DFT results

| formula | space group | case | functional | remark | result |
|---|---|---|---|---|---|
| monoclinic Ag5In2Ga2 | C2/m | - | r2SCAN meta-GGA | - | lightness in the CIE L*a*b* color space 88; CIELAB a* 0.00; b* coordinate in CIELAB colour space -1; chroma in the CIE L*a*b* colour space 1 |
| tetragonal Mg9GaSn2 | P4/mmm | - | r2SCAN meta-GGA | - | lightness in the CIE L*a*b* color space 90; CIELAB a* -1; b* coordinate in CIELAB colour space 2; chroma in the CIE L*a*b* colour space 2 |
| MgAl2O4 (100)/Ag2ZnSnS4 (001) stack | - | - | r2SCAN+rVV10 | - | shortest distance across the interface 2.18 Å |
| tetragonal Sr2InBi4 | I4/mmm | - | r2SCAN+rVV10 | - | D(EF) with spin-orbit interaction 0.43 per eV per atom |
| W61Co39 glass | - | - | r2SCAN meta-GGA | a learned potential made the glass; some cells are partly ordered; this method failed its lab check | κph at room temperature 0.55 W/(m K) |
| monoclinic Ca3CeTi4O12 | Pm | - | HSE06 hybrid DFT | - | calculated single-spin-channel band gap 2.31 eV |
| cubic ScCdNi4 | F-43m | +2% uniaxial deformation along [001], cell otherwise fixed | r2SCAN meta-GGA | - | density of electronic states g(E) within roughly 0.2 eV on either side of the Fermi level 0.644 states/eV per atom; E_strain 3.897 meV/atom; uniaxial stress (tension positive) 4.602 GPa |
| ThCr2Si2-type RbCo2Se2 | I4/mmm | - | r2SCAN meta-GGA | - | magnetization M 0.00 μ_B/atom |
| rhombohedral RbLi2ScBr6 | R-3 | - | r2SCAN+rVV10 | - | Pugh ratio (K/G) 1.87; longitudinal elastic wave velocity (vl) 2.83 km s⁻¹; shear-wave speed cs 1.58 km s⁻¹; average elastic wave velocity vm 1.76 km s⁻¹; Debye temperature (ΘD) 166 K; lower limit of lattice thermal conductivity 0.33 W/(m K) |
| weberite-type Sm3TaO7 | C2221 | - | r2SCAN meta-GGA | - | largest electro-optic tensor element rij 0.62 pm/V; largest EO figure of merit n³r 5.50 pm/V; maximum electro-optic figure of merit n³r/ε (ε along the field) 0.24 pm/V |
| zinc-blende InP | F-43m | W on In's site, in the growth that favours it most | r2SCAN+rVV10 with HSE06 band edges | - | defect formation energy of the +3 charge state for EF at the valence band edge 1.98 eV; defect formation energy of the +2 charge state for EF at the valence band edge 1.84 eV; defect formation energy of the +1 charge state for EF at the valence band edge 1.86 eV; defect formation energy of the 0 charge state for EF at the valence band edge 3.00 eV; defect formation energy of the -1 charge state for EF at the valence band edge 4.47 eV; defect formation energy of the -2 charge state for EF at the valence band edge 6.52 eV |
| orthorhombic SrYCuS3 | Pnma | at 600 kelvin | r2SCAN meta-GGA | - | median heat-carrier MFP 8.8 nm; median velocity of the phonons responsible for heat conduction 2.3 km s⁻¹; median heat-carrier lifetime 4.0 ps |